Simulation summary

Task: estimate the r²SCAN+rVV10 result for C₁₀H₂₂Cl₆Ga₂Se₂ in P1̄.
Answer: electron effective mass along a direction 20° from [11̄0] 1.1 m₀, electron effective mass along a direction 21° from [111̄] 1.4 m₀ and electron effective mass along a direction 9° from [101] 1.8 m₀

Task: estimate the r²SCAN+rVV10 result for Li₂Sn₃Br₈ in C2/m.
Answer: m_e*[010] 0.36 m₀, m_e* (4° from [001]) 0.50 m₀ and m_e* at 4° from the (100) plane normal 2.0 m₀

Q: What does r²SCAN+rVV10 give for K5Pb3As3 in Pnma?
A: The effective mass of electrons along the crystallographic a axis is 0.50 m₀, the m_e*[010] is 0.68 m₀ and the electron effective mass along the c axis is 1.8 m₀.

Q: What does r²SCAN+rVV10 give for RbTl₅Cl₆ in C2/m?
A: The m_e* (17° from [001]) is 0.44 m₀, the m_e*[010] is 0.49 m₀ and the m_e* at 17° from the (100) plane normal is 0.50 m₀.

Task: estimate the r²SCAN+U result for Mg₄Mn₉O₁₃ in R3m.
Answer: ab-plane effective electron mass 0.35 m₀ and electron effective mass along the c axis 3.7 m₀

Q: What does DFT (r2SCAN) give for SrLa2Sc2O7 in I4/mmm?
A: The ab-plane effective electron mass is 0.89 m₀ and the electron effective mass along the c axis is 2.4 m₀.

Task: estimate the r²SCAN+U result for manganese cordierite Mn₂Al₄Si₅O₁₈.
Answer: m_e*[010] 0.56 m₀, effective mass of electrons along the crystallographic a axis 0.57 m₀ and electron effective mass along the c axis 0.57 m₀

Task: estimate the DFT (r2SCAN) result for SrLaON in Pbcm.
Answer: electron effective mass along the c axis 0.51 m₀, m_e*[010] 0.55 m₀ and effective mass of electrons along the crystallographic a axis 1.1 m₀

Q: What does r²SCAN+rVV10 give for C₃H₁₁ClNOP in P1̄?
A: The electron effective mass along a direction 18° from [101] is 0.53 m₀, the m_e* at 23° from the (100) plane normal is 0.69 m₀ and the m_e* at 16° from b is 0.99 m₀.

Task: estimate the r²SCAN+rVV10 result for Tl₂SnI₄ in Cmmm.
Answer: electron effective mass along the c axis 0.29 m₀, effective mass of electrons along the crystallographic a axis 0.67 m₀ and m_e*[010] 0.89 m₀

Q: What does r²SCAN+rVV10 give for RbLiSiAs₂ in C2/m?
A: The m_e*[010] is 0.090 m₀, the m_e* (11° from [001]) is 0.45 m₀ and the m_e* at 11° from the (100) plane normal is 0.94 m₀.

Task: estimate the r²SCAN+rVV10 result for Rb₂PbPuBr₈ in P2/m.
Answer: effective mass of electrons along the crystallographic a axis 8.9 m₀